Calculated properties

Ti7S12 (space group P-1) by r²SCAN (remark: metallic, and in good metals electrons carry most of the heat) → B/G 1.41, longitudinal sound velocity 6.03 km s⁻¹, transverse wave speed c_T 3.64 km s⁻¹, average sound velocity 4.03 km s⁻¹, T_Debye 453 K, κ_min 1.1 W m-1 K-1
Sr2CaPd2Pt7 (space group R-3m) by r²SCAN → average QTAIM atomic volume of Sr 16.2 Å³, average QTAIM atomic volume of Ca 13.9 Å³, average QTAIM atomic volume of Pd 17.9 Å³, average QTAIM atomic volume of Pt 20.8 Å³
FeGaN2 (space group I-42d) by r²SCAN → formation energy from the elements -0.34 eV per atom
Ge3 Si13(-211) (space group P1), terminated by GeSi7 over Ge2Si6, from the bulk band edges by r²SCAN → E_vac − E_CBM 4.39 eV
Ir1 O6 Sb1 Ti1 (space group P42nm) by r2SCAN, Reuss's bound at 300 K → Reuss bulk modulus K_R at room temperature (r2SCAN) 227.3 GPa
Fe1 Se4 V2 (space group C2/m) by r²SCAN → plasma energy ħω_p 0.82 eV, v_F,rms 1.78 ×10⁵ m/s, interconnect figure of merit ρλ 141 ×10⁻¹⁶ Ω m², minimum plasma energy ħω_p 0.59 eV, max. plasma freq. 1.13 eV, electrical resistivity times electron mean free path (ρ·λ) for transport along the best axis 78.0 ×10⁻¹⁶ Ω m²
LaAtBr (space group Cmcm) by r2SCAN+rVV10 → E_F-referenced center of mass of the occupied Br 4p partial DOS -5.16 eV
Ba3 In1 Sr6 (space group P21/m) by r²SCAN → average partial charge on barium by Bader partitioning 0.00 e, average partial charge on strontium by Bader partitioning 0.40 e, average partial charge on indium by Bader partitioning -2.35 e
In4 Mg1 (space group I4/m) by r²SCAN → CIELAB lightness L* 96, a* coordinate in CIELAB color space 0.00, colour coordinate b* 0.00, chroma (C*_ab) 0.00
Co2 In2 Y5 (space group P-1) by r²SCAN → In 5p PDOS per atom integrated over occupied states 2.4, E_F-referenced center of mass of the occupied In 5p partial DOS -1.78 eV
Ba1 Nb2 O11 P2 (space group R-3c), at 300 K by r²SCAN → median mean free path of heat carriers 3.8 nm, median velocity of the phonons responsible for heat conduction 2.1 km s⁻¹, median lifetime of the phonons responsible for heat conduction 1.9 ps
Cs2RbPdO2 (space group Pnnm) by HSE → largest sphere-integrated Pd moment magnitude 0.51 μ_B, largest sphere-integrated O moment magnitude 0.21 μ_B
crystalline V3MoC4 on amorphous Al2O3 with 2 O/nm² between them by r2SCAN with HSE06 band edges (remark: a learned potential made the glass; doubtful) → Schottky barrier height for holes 3.013 eV
As3 In4 P1 (space group Pmm2) by r2SCAN + SOC (remark: The undoped crystal's own electrons and holes change the coefficient by 10 μV/K or more up to 10¹⁸ per cm³ at 600 K and up to 10¹⁹ at 900 K, and the second set's often at heavier doping and lower temperature too. Those values, of which some even have their sign reversed, hang on the gap, and on giving electrons and holes the same relaxation time. r2SCAN usually makes a gap too narrow. HSE06 gives these bands a gap of 0.59 eV) → electrical conductivity per relaxation time σ/τ of the undoped material at 900 K 0.71 ×10¹⁸ per Ω m s
CsAu (110) [Pm-3m]/MoSe2 (0001) [P63/mmc] interface by r2SCAN+rVV10 → work of separation per unit area 0.37 J/m2, shortest nearest-neighbor distance across the interface 3.43 angstrom, dipole potential step across the interface -0.92 eV
amorphous Si75B16Zr9 oxynitride with 25% N by r2SCAN with HSE06's shift (remark: a learned potential made the glass) → calculated E_Tauc 4.587 eV, refractive index at 633 nm 1.664
C2 La1 O6 Rb1 (space group C2/c) by r²SCAN → absolute value of the nuclear quadrupole coupling constant of lanthanum 30.1 MHz, highest NQR transition frequency for La 6.00 MHz, principal component of the electric field gradient at the carbon site 2.94 ×10²¹ V/m², EFG asymmetry parameter η at the C site 0.21
Ba6 Fe4 La2 O15 (space group Cc) by r2SCAN+U → electron effective mass 17.00 m₀
Li3BS3 (lithium orthothioborate) (space group Pnma) by r²SCAN → formation energy relative to the convex hull 0.0 meV/atom, cohesive energy of the solid 4.01 eV per atom, calculated density 1.68 g/cc
Cu1 Ga1 Y4 (space group C2/c) by r²SCAN → magnetisation μ_0M 0.094 T, spin polarization of the density of states at the Fermi level 26 %
MnGeSe3 (space group P21/m) by r2SCAN+rVV10 → logarithmic volume derivative of the magnetic moment 0.36, modulus of hydrostatic compression 34.0 GPa
CaFeGe2 (space group Cmcm) by mBEEF → DOS near E_F (about ±0.2 eV) 0.550 states/eV per atom, max. atomic spin moment m_s 2.192 μ_B
C19H24N4O2 (space group P1) by r2SCAN+rVV10 → effective mass of holes at 2° to the c-axis 2.5 m₀, hole eff. mass (5° from a) 11 m₀, m_h* (3° from b*) 22 m₀
Fr1 Mg1 Sb1 Te3 (space group P21/m) by r2SCAN+rVV10 → principal component of the electric field gradient at the francium site -10.9 ×10²¹ V/m², EFG asymmetry parameter η at the Fr site 0.68, principal component of the electric field gradient at the magnesium site 0.37 ×10²¹ V/m², EFG asymmetry parameter η at the Mg site 0.91, absolute value of the nuclear quadrupole coupling constant of magnesium 1.79 MHz, highest NQR transition frequency for Mg 0.480 MHz